Calculated properties

FePd in Pm$\bar{3}$m, No. 221 by vdW-DF-cx (remark: not the ground state) → total spin moment 3.36 μB per formula unit
RbKCu$_{2}$Te$_{2}$ in P2/m, No. 10 by DFT (r2SCAN) → total spin moment 0.00 μB per formula unit
Mn$_{3}$Ga$_{2}$Al$_{10}$ in Cm, No. 8 by DFT-PBE (remark: another spin order may be lower) → total spin moment 0.67 μB per formula unit
PdNi$_{2}$ in C2/m, No. 12 by DFT (LDA) (remark: another spin order may be lower) → total spin moment 1.68 μB per formula unit
Ni$_{2}$FeAl in Fm$\bar{3}$m, No. 225 by DFT (r2SCAN) → total spin moment 3.8 μB per formula unit
Na$_{3}$TaNb$_{2}$O$_{6}$ in P6$_{3}$/mmc, No. 194 by DFT (r2SCAN) → total spin moment 0.00 μB per formula unit
Ca$_{2}$FeO$_{3}$ in P$\bar{3}$m1, No. 164 by hybrid DFT (HSE06) → total spin moment 4.00 μB per formula unit
Sc$_{4}$FeCo in P4/mmm, No. 123 by WC → total spin moment 0.64 μB per formula unit
Pr$_{2}$Zn$_{6}$Ge$_{3}$ in P$\bar{6}$2m, No. 189 by DFT (r2SCAN) (remark: 4f moments left out) → total spin moment 0.00 μB per formula unit
NaLiMn$_{2}$O$_{4}$ in P2, No. 3 by PBE+U → total spin moment 0.00 μB per formula unit
Al5As3S3 in Pmm2 by r2SCAN+rVV10 → total spin moment 0.00 μB per formula unit
Rb$_{2}$LiFeO$_{4}$ in C2, No. 5 by DFT-PBE → total spin moment 0.00 μB per formula unit